Simulation summary

Calculations on Mg$_{Sc}$ in Sc$_{6}$WO$_{12}$ (space group R-3) with the study of a defect (r2SCAN, against HSE06's band edges) yield a dopant formation energy at mid-gap of 0.55 eV.